With r2SCAN, we obtain for Ga$_2$BeSi$_2$O$_8$ [I4$_1$/acd] a magnetic moment of 0.0 μB per atom.
With r2SCAN, we obtain for Ca5Au6Si4 [Cm] a states at the Fermi level of 0.38 per eV per atom.
With r2SCAN, we obtain for PdNa$_2$O$_3$ [C2/m] an electronic permittivity of 5.57, an ionic permittivity of 4.81, a refractive index of 2.36, a birefringence of 0.629, a reflectance below the gap of 0.164 and an electronic polarisability of 9.52 Å³ per formula unit.
Calculations on C$_6$H$_4$AgNO$_2$ [P2$_1$/c] with r²SCAN+rVV10 yield an energy above hull of 268 meV/atom, a cohesive energy of 5.17 eV/atom and a density of 2.73 g/cm³.